Simulation summary

When LaInSe3 (space group P21/m) is calculated with DFT-r2SCAN, the cell volume is 298.4 Å³ and the number of atoms in the cell is 10.
We ran DFT-HSE06 on Cs2Cd2InAlTe6 (space group C2/c) and found that its unit cell volume (96 atoms) is 3860 Å³ and its volume per atom is 40.21 Å³.
When InGaO3 II is calculated with DFT-PBEsol, the volume of the unit cell (10 atoms) is 115.8 Å³ and the volume per atom is 11.58 Å³.
We ran SevenNet-0 (machine-learned potential) on Pb2MgSnS4 (space group Pmm2) and found that its volume of the conventional unit cell is 195.3 Å³ and its number of formula units Z is 1.
When Ge3SnPb4 (space group Cm) is calculated with DFT-PBEsol, the cell volume is 524.1 Å³ and the number of formula units Z is 2.
We ran DFT-r2SCAN on Fe4CoRh3 (space group P4/mmm) and found that its cell volume is 103.3 Å³, its number of atoms in the cell is 8 and its volume per atom is 12.91 Å³.
We ran DFT-PBEsol on SnSiO4 (space group I-4) and found that its unit cell volume is 214.4 Å³ and its number of formula units Z is 2.
When Zr7B3 (space group R-3m) is calculated with DFT-r2SCAN, the unit cell volume (hexagonal axes, Z = 3) is 576.0 Å³.
We ran DFT-PBEsol on Pd2AgCu3 (space group Fddd) and found that its unit cell volume is 641.8 Å³, its number of formula units Z is 8 and its volume per atom is 13.37 Å³.
We ran SevenNet-0 (machine-learned potential) on BaGa2PbO6 (space group R-3) and found that its volume of the unit cell (hexagonal axes, Z = 3) is 483.9 Å³.
We ran RPBE on LaCoGe3 (space group I4mm) and found that its conventional cell volume (Z = 2) is 194.0 Å³.
We ran DFT-PBEsol on Ti8Ni (space group I4/mmm) and found that its unit cell volume is 281.3 Å³, its number of formula units Z is 2 and its volume per atom is 15.63 Å³.
When Fe9Al2B9 (space group Cmcm) is calculated with DFT-r2SCAN, the volume of the conventional unit cell (80 atoms) is 689.6 Å³ and the volume per atom is 8.620 Å³.
We ran r2SCAN-L on vacancy-ordered layered perovskite cesium bismuth bromide and found that its cell volume V is 549.2 Å³ and its number of atoms in the cell is 14.
We ran optB88-vdW on B2 IrAl and found that its cell volume V is 27.80 Å³ and its number of atoms in the cell is 2.
When HfZrTiSe6 (space group P312) is calculated with r2SCAN+D3(BJ), the volume of the unit cell is 218.2 Å³, the number of formula units Z is 1 and the volume per atom is 24.24 Å³.
When Ni2AuSn2 (space group P3m1) is calculated with DFT-r2SCAN, the conventional cell volume (5 atoms) is 84.72 Å³.
We ran SCAN on Zr3TiS (space group Pm-3m) and found that its volume of the unit cell (Z = 1) is 110.7 Å³ and its volume per atom is 22.14 Å³.
When FeNi3S8 (space group R-3) is calculated with MACE-MPA-0 (machine-learned potential), the unit cell volume (hexagonal axes, Z = 3) is 510.1 Å³.
We ran MACE-MPA-0 (machine-learned potential) on Ti2GaC (space group R3m) and found that its unit cell volume (hexagonal axes) is 164.9 Å³ and its number of atoms in the cell is 12.
When PbSnTe2 (space group R-3m) is calculated with r2SCAN+rVV10, the cell volume V (hexagonal axes, 12 atoms) is 395.6 Å³.
We ran DFT-r2SCAN on Ca2Ge7O16 (space group P-4b2) and found that its unit cell volume (Z = 2) is 601.5 Å³.
We ran DFT-r2SCAN on Au3Ag (space group P63/mmc) and found that its unit cell volume (Z = 2) is 140.3 Å³.
When Cu3Te2 (space group P4mm) is calculated with DFT-PBEsol, the volume of the conventional unit cell (5 atoms) is 93.99 Å³ and the volume per atom is 18.80 Å³.